Computed values

r²SCAN predicts that GaMn3Ru4 (Pmmm) has a volume-specific absorption cross-section σ_abs/V of a small sphere in H₂O (400–700 nm) of 9.7 μm²/μm³ and a volume-specific absorption cross-section σ_abs/V of a small sphere in H₂O (700–1350 nm) of 4.1 μm²/μm³.
r²SCAN gives AgPd (Pmmn) a volume-specific absorption cross-section σ_abs/V of a small sphere in H₂O (400–700 nm) of 20 μm²/μm³ and a volume-specific absorption cross-section σ_abs/V of a small sphere in H₂O (700–1350 nm) of 5.8 μm²/μm³.
r2SCAN+rVV10 predicts that AgGaTe2 (R3m) has a volume-specific absorption cross-section σ_abs/V of a small sphere in H₂O (400–700 nm) of 6.4 μm²/μm³ and a volume-specific absorption cross-section σ_abs/V of a small sphere in H₂O (700–1350 nm) of 5.8 μm²/μm³.
r²SCAN gives Si6Ta2V (C222) a volume-specific absorption cross-section σ_abs/V of a small sphere in H₂O (400–700 nm) of 7.3 μm²/μm³ and a volume-specific absorption cross-section σ_abs/V of a small sphere in H₂O (700–1350 nm) of 3.3 μm²/μm³.
r²SCAN predicts that Ag3TeS (R-3) has a volume-specific absorption cross-section σ_abs/V of a small sphere in H₂O (400–700 nm) of 9.5 μm²/μm³ and a volume-specific absorption cross-section σ_abs/V of a small sphere in H₂O (700–1350 nm) of 11 μm²/μm³.
r²SCAN predicts that In2Sn (C2/m) has a volume-specific absorption cross-section σ_abs/V of a small sphere in H₂O (400–700 nm) of 5.6 μm²/μm³ and a volume-specific absorption cross-section σ_abs/V of a small sphere in H₂O (700–1350 nm) of 1.6 μm²/μm³.
r²SCAN gives FeNi5 (Cmmm) a volume-specific absorption cross-section σ_abs/V of a small sphere in H₂O (400–700 nm) of 12 μm²/μm³ and a volume-specific absorption cross-section σ_abs/V of a small sphere in H₂O (700–1350 nm) of 3.8 μm²/μm³.
r²SCAN gives Cu2AgAu2Ga2 (C2/m) a volume-specific absorption cross-section σ_abs/V of a small sphere in H₂O (400–700 nm) of 18 μm²/μm³ and a volume-specific absorption cross-section σ_abs/V of a small sphere in H₂O (700–1350 nm) of 2.6 μm²/μm³.
r²SCAN gives Au7Rb4Sn2 (R-3m) a volume-specific absorption cross-section σ_abs/V of a small sphere in H₂O (400–700 nm) of 19 μm²/μm³ and a volume-specific absorption cross-section σ_abs/V of a small sphere in H₂O (700–1350 nm) of 7.0 μm²/μm³.
r²SCAN gives CuGa6Y (P4/mmm) a volume-specific absorption cross-section σ_abs/V of a small sphere in H₂O (400–700 nm) of 9.6 μm²/μm³ and a volume-specific absorption cross-section σ_abs/V of a small sphere in H₂O (700–1350 nm) of 3.5 μm²/μm³.
r²SCAN gives Ca2Rh4InGe3 (P-4m2) a volume-specific absorption cross-section σ_abs/V of a small sphere in H₂O (400–700 nm) of 24 μm²/μm³ and a volume-specific absorption cross-section σ_abs/V of a small sphere in H₂O (700–1350 nm) of 5.3 μm²/μm³.
r²SCAN gives TaV2Sn (P4/mmm) a volume-specific absorption cross-section σ_abs/V of a small sphere in H₂O (400–700 nm) of 11 μm²/μm³ and a volume-specific absorption cross-section σ_abs/V of a small sphere in H₂O (700–1350 nm) of 3.1 μm²/μm³.
r²SCAN predicts that HfPd2Zr2 (P4/mbm) has a volume-specific absorption cross-section σ_abs/V of a small sphere in H₂O (400–700 nm) of 19 μm²/μm³ and a volume-specific absorption cross-section σ_abs/V of a small sphere in H₂O (700–1350 nm) of 4.1 μm²/μm³.
r²SCAN gives Au3CuLa2Si4 (P-4m2) a volume-specific absorption cross-section σ_abs/V of a small sphere in H₂O (400–700 nm) of 14 μm²/μm³ and a volume-specific absorption cross-section σ_abs/V of a small sphere in H₂O (700–1350 nm) of 7.0 μm²/μm³.
r²SCAN gives ordered ZrGe0.5Si0.5 (P2_1/m) a volume-specific absorption cross-section σ_abs/V of a small sphere in H₂O (400–700 nm) of 14 μm²/μm³ and a volume-specific absorption cross-section σ_abs/V of a small sphere in H₂O (700–1350 nm) of 5.0 μm²/μm³.
r²SCAN gives YNi3Ga4 (P4/mmm) a volume-specific absorption cross-section σ_abs/V of a small sphere in H₂O (400–700 nm) of 20 μm²/μm³ and a volume-specific absorption cross-section σ_abs/V of a small sphere in H₂O (700–1350 nm) of 5.0 μm²/μm³.
r²SCAN predicts that Ti2BiN (P63/mmc) has a volume-specific absorption cross-section σ_abs/V of a small sphere in H₂O (400–700 nm) of 17 μm²/μm³ and a volume-specific absorption cross-section σ_abs/V of a small sphere in H₂O (700–1350 nm) of 4.5 μm²/μm³.
r²SCAN gives InLa2Ni3Si4 (P-4m2) a volume-specific absorption cross-section σ_abs/V of a small sphere in H₂O (400–700 nm) of 14 μm²/μm³ and a volume-specific absorption cross-section σ_abs/V of a small sphere in H₂O (700–1350 nm) of 6.6 μm²/μm³.
r²SCAN gives AlIrMnPt (I-4m2) a volume-specific absorption cross-section σ_abs/V of a small sphere in H₂O (400–700 nm) of 11 μm²/μm³ and a volume-specific absorption cross-section σ_abs/V of a small sphere in H₂O (700–1350 nm) of 3.7 μm²/μm³.
r²SCAN predicts that HfIrMgPt (I-4m2) has a volume-specific absorption cross-section σ_abs/V of a small sphere in H₂O (400–700 nm) of 20 μm²/μm³ and a volume-specific absorption cross-section σ_abs/V of a small sphere in H₂O (700–1350 nm) of 2.9 μm²/μm³.
r²SCAN gives GaTaSe2 (P-6m2) a volume-specific absorption cross-section σ_abs/V of a small sphere in H₂O (400–700 nm) of 15 μm²/μm³ and a volume-specific absorption cross-section σ_abs/V of a small sphere in H₂O (700–1350 nm) of 11 μm²/μm³.
r²SCAN predicts that Y2NiSn4 (Amm2) has a volume-specific absorption cross-section σ_abs/V of a small sphere in H₂O (400–700 nm) of 14 μm²/μm³ and a volume-specific absorption cross-section σ_abs/V of a small sphere in H₂O (700–1350 nm) of 5.5 μm²/μm³.
r²SCAN gives Al3IrLa2 (R-3m) a volume-specific absorption cross-section σ_abs/V of a small sphere in H₂O (400–700 nm) of 16 μm²/μm³ and a volume-specific absorption cross-section σ_abs/V of a small sphere in H₂O (700–1350 nm) of 4.0 μm²/μm³.
r²SCAN predicts that Ag7Ga3 (C2/m) has a volume-specific absorption cross-section σ_abs/V of a small sphere in H₂O (400–700 nm) of 16 μm²/μm³ and a volume-specific absorption cross-section σ_abs/V of a small sphere in H₂O (700–1350 nm) of 2.0 μm²/μm³.